Calculated properties

We ran HSE06 with r2SCAN's spin-orbit shift on MoSe2/PtSe2 bilayer and found that its calculated band gap E_g of PtSe2 is 1.74 eV and its calculated band gap E_g of MoSe2 is 1.79 eV.